DFT results

We ran r2SCAN+rVV10 on BaYAgTe3 in C2/m and found that its ΔE(VB1–VB2) is 0.16 eV.
We ran r2SCAN+rVV10 on CsSrNdBr6 in P-31c and found that its ΔE(VB1–VB2) is 0.00 eV.